compound, space group, method, result
CsNaRu2O8, C2/m, r²SCAN shifted to the HSE06 gap, 589 nm refractive index along an indicatrix axis inclined at 44° to a 1.93; n(589 nm) at 43° from the b axis 1.93; refractive index at 589 nm at 17° to the c axis 2.00
MoO(AsO4), P4/n, r²SCAN+U+rVV10 shifted to the HSE06 gap, "n(E ⊥ c) at 589 nm 2.22; n (E ∥ c, λ = 589 nm) 2.28"
Nb2CoIrGe2, Pm, r²SCAN shifted to the HSE06 gap, index of refraction for b-polarized light (589 nm) 5.43; refractive index at 589 nm at 30° to the c axis 5.46; 589 nm refractive index along an indicatrix axis inclined at 40° to a 5.51
RbKPu2Cl8, P2/m, r²SCAN+rVV10 shifted to the HSE06 gap, 589 nm refractive index along an indicatrix axis inclined at 31° to a 1.59; index of refraction for b-polarized light (589 nm) 1.66; refractive index at 589 nm at 30° to the c axis 1.67
AgMnF6, I4/mmm, r²SCAN+U shifted to the HSE06 gap, "n(E ⊥ c) at 589 nm 2.07; n (E ∥ c, λ = 589 nm) 1.75"
SrAgBiS3, P21/m, r²SCAN shifted to the HSE06 gap+SOC, "refractive index along a* (λ = 589 nm) 3.21; n (E ∥ c, λ = 589 nm) 3.39; index of refraction for b-polarized light (589 nm) 3.40"